Simulation summary

Task: estimate the MACE-MPA-0 (machine-learned potential) result for ZnNi₆Fe [P4/mmm].
Answer: volume of the conventional unit cell (Z = 1) 90.32 Å³

Q: What does GGA-PBE give for L12 SnPt₃ [Pm3̄m]?
A: The volume of the conventional unit cell (Z = 1) is 67.90 Å³ and the volume per atom is 16.97 Å³.

Task: estimate the GGA-PBE result for Na₃OBr [Pm3̄m].
Answer: volume of the conventional unit cell 97.87 Å³, number of atoms in the cell 5 and volume per atom 19.57 Å³

Q: What does GGA-PBEsol give for NiAgS₂ [P6₃/mmc]?
A: The volume of the conventional unit cell is 135.3 Å³ and the number of atoms in the cell is 8.

Task: estimate the r²SCAN+rVV10 result for ScTeI7 [P21/c].
Answer: volume of the conventional unit cell 1444 Å³, number of atoms in the cell 36 and volume per atom 40.10 Å³

Task: estimate the optPBE-vdW result for Hg3ZnSe2Te2 [R3m].
Answer: volume of the conventional unit cell (hexagonal axes) 778.5 Å³ and number of formula units Z 3

Task: estimate the PET-OMat-S (machine-learned potential) result for CrZr₆ [R3̄].
Answer: volume of the conventional unit cell (hexagonal axes) 452.7 Å³ and number of formula units Z 3

Task: estimate the LDA result for PbSn₂SiO₈ [C2/m].
Answer: volume of the conventional unit cell (Z = 2) 265.0 Å³ and volume per atom 11.04 Å³

Q: What does r²SCAN give for In₂Ag₅La [Cm]?
A: The volume of the conventional unit cell (112 atoms) is 2386 Å³.

Q: What does r²SCAN give for In₃Rh₄Ti [I4/mmm]?
A: The volume of the conventional unit cell is 255.8 Å³, the number of formula units Z is 2 and the volume per atom is 15.99 Å³.

Q: What does LDA give for WGe₂ [I4/mmm]?
A: The volume of the conventional unit cell is 87.65 Å³ and the number of atoms in the cell is 6.

Task: estimate the OFR2 result for Pd₃PtSr₂ [R3̄m].
Answer: volume of the conventional unit cell (hexagonal axes) 354.7 Å³ and number of atoms in the cell 18

Task: estimate the rigid-ion Morse (force field) result for TiLi₂O₃ [Cmmm].
Answer: volume of the conventional unit cell 114.6 Å³ and number of atoms in the cell 12

Q: What does MACE-MPA-0 (machine-learned potential) give for AuNi₂Pd₉ [P4/mmm]?
A: The volume of the conventional unit cell (12 atoms) is 179.8 Å³.

Task: estimate the r²SCAN result for SnTl₂Sr [P4/mmm].
Answer: volume of the conventional unit cell (4 atoms) 119.3 Å³ and volume per atom 29.83 Å³

Task: estimate the MS0 result for Ru₂IrNb₃ [P4/mmm].
Answer: volume of the conventional unit cell 94.29 Å³, number of formula units Z 1 and volume per atom 15.71 Å³

Q: What does r²SCAN+rVV10 give for MoCrO₆ [C2]?
A: The volume of the conventional unit cell is 236.3 Å³, the number of formula units Z is 2 and the volume per atom is 14.77 Å³.

Task: estimate the r²SCAN result for Zr2Al3 [P4/m].
Answer: volume of the conventional unit cell (10 atoms) 185.6 Å³

Q: What does rigid-ion Morse (force field) give for Mg2SiGeO6 [C2/m]?
A: The volume of the conventional unit cell is 181.0 Å³ and the number of formula units Z is 2.

Q: What does r²SCAN give for h-Al₂Ti?
A: The volume of the conventional unit cell is 188.5 Å³, the number of atoms in the cell is 12 and the volume per atom is 15.71 Å³.

Task: estimate the r²SCAN+rVV10 result for TiSn₄S₄Se₆ [P3m1].
Answer: volume of the conventional unit cell (Z = 1) 364.2 Å³

Q: What does r²SCAN give for Al₄NiFe₅ [R3m]?
A: The volume of the conventional unit cell (hexagonal axes, 30 atoms) is 363.3 Å³.

Task: estimate the HSE06 result for In2BNSb2 [Cm].
Answer: volume of the conventional unit cell 260.8 Å³ and number of formula units Z 2

Task: estimate the r²SCAN result for BiRuTa [F4̄3m].
Answer: volume of the conventional unit cell (Z = 4) 246.0 Å³

Q: What does GGA-PBEsol give for In₇PAs₆ [R3]?
A: The volume of the conventional unit cell (hexagonal axes, 42 atoms) is 1167 Å³ and the volume per atom is 27.78 Å³.

Q: What does SevenNet-l3i5 (machine-learned potential) give for Pt₄Ge₃Si₃ [P6̄m2]?
A: The volume of the conventional unit cell is 171.9 Å³, the number of formula units Z is 1 and the volume per atom is 17.19 Å³.

Task: estimate the LDA result for Ag₃Pt [Pm3̄m].
Answer: volume of the conventional unit cell (4 atoms) 62.59 Å³

Q: What does r²SCAN+U give for Mn₇Li₁₇SeO₂₅ [C2]?
A: The volume of the conventional unit cell is 834.0 Å³ and the number of atoms in the cell is 100.

Q: What does r²SCAN+U give for Mo₃MgSr₆O₁₄ [P1]?
A: The volume of the conventional unit cell is 324.2 Å³ and the number of atoms in the cell is 24.

Task: estimate the r²SCAN result for WTi3Si3Ge [Pm].
Answer: volume of the conventional unit cell 120.3 Å³ and number of formula units Z 1

Task: estimate the GGA-PBEsol result for AgInMnTe2 [I-4m2].
Answer: volume of the conventional unit cell 261.3 Å³ and number of atoms in the cell 10

Task: estimate the r²SCAN result for Pb₆S₅Te [C2/m].
Answer: volume of the conventional unit cell (24 atoms) 673.8 Å³